strontium gold arsenide SrAuAs [P63/mmc] by r2SCAN meta-GGA -> principal component of the electric field gradient at the strontium site -0.49 ×10²¹ V/m², η of the EFG at Sr 0.00, magnitude of C_Q(Sr) 3.58 MHz, highest Sr NQR frequency 0.597 MHz, principal component of the electric field gradient at the arsenic site -16.3 ×10²¹ V/m², η of the EFG at As 0.00
ZnInON [Pca21] by r2SCAN meta-GGA -> principal component of the electric field gradient at the zinc site -4.24 ×10²¹ V/m², η of the EFG at Zn 0.23, magnitude of C_Q(Zn) 12.5 MHz, highest Zn NQR frequency 3.72 MHz, principal component of the electric field gradient at the indium site 8.74 ×10²¹ V/m², η of the EFG at In 0.18
barium strontium sulfide BaSr5S6 [C2/m] by r2SCAN+rVV10 -> principal component of the electric field gradient at the barium site 0.48 ×10²¹ V/m², η of the EFG at Ba 0.63, magnitude of C_Q(Ba) 2.74 MHz, highest Ba NQR frequency 1.46 MHz
MgMnCu4 intermetallic [F-43m] by r2SCAN meta-GGA -> principal component of the electric field gradient at the magnesium site 0.00 ×10²¹ V/m², principal component of the electric field gradient at the manganese site 0.00 ×10²¹ V/m², principal component of the electric field gradient at the copper site -5.28 ×10²¹ V/m², η of the EFG at Cu 0.00, magnitude of C_Q(Cu) 28.1 MHz, highest Cu NQR frequency 14.0 MHz
lanthanum magnesium platinum germanide LaMgPt2Ge2 [P-3m1] by r2SCAN meta-GGA -> principal component of the electric field gradient at the lanthanum site -2.63 ×10²¹ V/m², η of the EFG at La 0.00, magnitude of C_Q(La) 13.1 MHz, highest La NQR frequency 2.81 MHz, principal component of the electric field gradient at the magnesium site 0.73 ×10²¹ V/m², η of the EFG at Mg 0.00
C18H10ClN3O3 [P-1] by r2SCAN+rVV10 -> principal component of the electric field gradient at the chlorine site 35.1 ×10²¹ V/m², η of the EFG at Cl 0.11, magnitude of C_Q(Cl) 69.2 MHz, highest Cl NQR frequency 34.7 MHz
FrAsTeO6 [P312] by r2SCAN meta-GGA -> principal component of the electric field gradient at the tellurium site 3.98 ×10²¹ V/m², η of the EFG at Te 0.00, principal component of the electric field gradient at the oxygen site 11.8 ×10²¹ V/m², η of the EFG at O 0.96, magnitude of C_Q(O) 7.29 MHz, highest O NQR frequency 1.94 MHz
Ti8PdSn2 intermetallic [C2/m] by r2SCAN meta-GGA -> principal component of the electric field gradient at the palladium site 12.6 ×10²¹ V/m², η of the EFG at Pd 0.65, magnitude of C_Q(Pd) 200 MHz, highest Pd NQR frequency 56.2 MHz, principal component of the electric field gradient at the tin site -2.60 ×10²¹ V/m², η of the EFG at Sn 0.97